r²SCAN run on In2GaP2As (I-4m2, No. 119) finished: unit cell volume = 296.0 Å³, number of formula units Z = 2, volume per atom = 24.67 Å³
r²SCAN run on V2InN (P63/mmc) finished: unit cell volume = 109.0 Å³, number of formula units Z = 2, volume per atom = 13.62 Å³
rev-vdW-DF2 run on HfSi4CGe4 (R3m, No. 160) finished: unit cell volume (hexagonal axes) = 583.8 Å³, number of atoms in the cell = 30
r²SCAN run on CaBeSi (P63/mmc, No. 194) finished: unit cell volume = 113.9 Å³, number of atoms in the cell = 6
r2SCAN+D3(BJ) run on TaMoSSe3 (P3m1, No. 156) finished: unit cell volume (6 atoms) = 123.8 Å³
r²SCAN run on Ca2LaAgFe4O12 (R32, No. 155) finished: unit cell volume (hexagonal axes, Z = 3) = 649.8 Å³
SG4 run on Pt6CuSb (Fm-3m, No. 225) finished: unit cell volume = 485.8 Å³, number of formula units Z = 4, volume per atom = 15.18 Å³
r²SCAN run on ordered CdSe0.5Te0.5 (Cm, No. 8) finished: unit cell volume (24 atoms) = 766.6 Å³
r²SCAN run on TaH (Cccm) finished: unit cell volume (Z = 4) = 81.44 Å³, volume per atom = 10.18 Å³
SCAN+rVV10 run on Ba2ZrSnO6 (Fm-3m, No. 225) finished: unit cell volume = 574.0 Å³, number of formula units Z = 4
r2SCAN+rVV10 run on Mg4Co8Al3Si (Pm-3m, No. 221) finished: unit cell volume = 188.6 Å³, number of atoms in the cell = 16
PBE run on LuPaIr2 (Amm2) finished: unit cell volume = 166.2 Å³, number of formula units Z = 2, volume per atom = 20.78 Å³
r²SCAN run on TiVPd4 (Pmmm) finished: unit cell volume (6 atoms) = 88.68 Å³
rev-vdW-DF2 run on 1T-NiTe2 finished: unit cell volume = 67.95 Å³, number of atoms in the cell = 3
BEEF-vdW run on CaZrAsPO8 (Cm) finished: unit cell volume (24 atoms) = 343.0 Å³
HSE12s run on Sr2RuGaO6 (Fm-3m, No. 225) (remark: not the ground state) finished: unit cell volume (Z = 4) = 464.6 Å³, volume per atom = 11.61 Å³
WC run on GeSnO4 (I41md) finished: unit cell volume = 267.8 Å³, number of formula units Z = 4
HSE06 run on C11b Cr2Al (I4/mmm, No. 139) finished: unit cell volume (Z = 2) = 73.19 Å³
r2SCAN+rVV10 run on Cs3NdBi2Te6 (C2/m, No. 12) finished: unit cell volume (Z = 2) = 978.0 Å³, volume per atom = 40.75 Å³
PBEsol run on full-Heusler Co2MnGa finished: unit cell volume = 178.7 Å³, number of formula units Z = 4
rVV10 run on C8H10N2O6 (P1, No. 1) finished: unit cell volume = 235.4 Å³, number of formula units Z = 1
r²SCAN run on alpha-PbO2-type SnO2 (Pbcn, No. 60) finished: unit cell volume = 142.3 Å³, number of formula units Z = 4
rVV10 run on TiSnPtS6 (P3m1, No. 156) finished: unit cell volume (Z = 1) = 188.6 Å³, volume per atom = 20.96 Å³
r²SCAN run on Nd3Si2S8Br (C2/c, No. 15) finished: unit cell volume (56 atoms) = 1322 Å³, volume per atom = 23.60 Å³
r²SCAN run on BaPa2Ir3 (Cmcm) finished: unit cell volume (Z = 4) = 626.4 Å³
optPBE-vdW run on LaCoAuGa2 (P4/nmm, No. 129) finished: unit cell volume (Z = 2) = 195.6 Å³
SCAN run on B2 NiAl finished: unit cell volume = 23.07 Å³, number of atoms in the cell = 2
PET-OMat-S (machine-learned potential) run on URuGa (P-62m, No. 189) finished: unit cell volume = 163.7 Å³, number of atoms in the cell = 9, volume per atom = 18.19 Å³
LDA run on GaClBrI (P21/m, No. 11) finished: unit cell volume = 253.1 Å³, number of atoms in the cell = 8, volume per atom = 31.63 Å³
LAK run on Rb2SiP2 (Ibam) finished: unit cell volume (20 atoms) = 594.4 Å³
HSE06 run on ordered Sr0.5Ca1.5Ga (P4mm, No. 99) finished: unit cell volume = 194.2 Å³, number of atoms in the cell = 6
HSE06 run on TaNb2Co2Mo (Cmmm, No. 65) finished: unit cell volume = 176.3 Å³, number of atoms in the cell = 12